Simulation summary

Calculations on Ta4SrO11 [P6_322] with r2SCAN yield an electronic contribution to the dielectric constant of 4.78, a lowest Γ-point optical vibrational wavenumber of 64 cm-1, a maximum zone-center phonon frequency with LO-TO splitting of 904 cm-1 and an average frequency ω_avg of the polar lattice vibrations of 153 cm-1.
Calculations on BiTlNa2Se4 [R-3m] with r2SCAN yield an electronic contribution to the dielectric constant of 9.24, a lowest optic-mode frequency ω_opt,min of 31 cm-1, a maximum zone-center phonon frequency with LO-TO splitting of 198 cm-1, a mean Born effective charge Z* of thallium of 3.70 e and a largest principal refractive index of 3.25.
Calculations on KAuO2 [Pmmm] with r2SCAN yield an electronic contribution to the dielectric constant of 4.25.
Calculations on BiCs3Cl6 [Fm-3m] with r2SCAN yield an electronic contribution to the dielectric constant of 2.67.
Calculations on MoKO3F [P-6m2] with HSE06 yield an electronic contribution to the dielectric constant of 2.03, a lowest Γ-point optical vibrational wavenumber of -126 cm-1 and a maximum zone-center phonon frequency with LO-TO splitting of 988 cm-1.
With r2SCAN, we obtain for cubic CaRbF3 an electronic contribution to the dielectric constant of 2.08, a lowest Γ-point optical vibrational wavenumber of 65 cm-1, a maximum zone-center phonon frequency with LO-TO splitting of 500 cm-1 and an average frequency ω_avg of the polar lattice vibrations of 72 cm-1.
Calculations on SbS2 [C2/m] with r2SCAN yield an electronic contribution to the dielectric constant of 11.97.
Calculations on W2Hg2TeSe3 [P3m1] with r2SCAN yield an electronic contribution to the dielectric constant of 14.37.
With r2SCAN, we obtain for KGeBr3 [R3c] an electronic contribution to the dielectric constant of 4.21.
Calculations on Rb7CaLu6F27 [Immm] with r2SCAN yield an electronic contribution to the dielectric constant of 1.97, a lowest Γ-point optical vibrational wavenumber of 15 cm-1 and a maximum zone-center phonon frequency with LO-TO splitting of 545 cm-1.
With r2SCAN, we obtain for Li2BrO4Cl [Cm] an electronic contribution to the dielectric constant of 2.63.
Calculations on ZnLi2Cl4 [Pmn2_1] with r2SCAN yield an electronic contribution to the dielectric constant of 2.62.
Calculations on RbYMo2O8 [Pbcn] with r2SCAN yield an electronic contribution to the dielectric constant of 3.23, a lowest Γ-point optical vibrational wavenumber of 15 cm-1 and a maximum zone-center phonon frequency with LO-TO splitting of 968 cm-1.
Calculations on KC4N3 [Pmmn] with r2SCAN yield an electronic contribution to the dielectric constant of 2.32, a lowest Γ-point optical vibrational wavenumber of -21 cm-1 and a maximum zone-center phonon frequency with LO-TO splitting of 2285 cm-1.
Calculations on TlAgTe [Pnma] with r2SCAN yield an electronic contribution to the dielectric constant of 14.72, a lowest Γ-point optical vibrational wavenumber of 22 cm-1 and a maximum zone-center phonon frequency with LO-TO splitting of 128 cm-1.
With r2SCAN, we obtain for RbGaSe2O8 [P321] an electronic contribution to the dielectric constant of 2.76, a lowest Γ-point optical vibrational wavenumber of -71 cm-1 and a maximum zone-center phonon frequency with LO-TO splitting of 976 cm-1.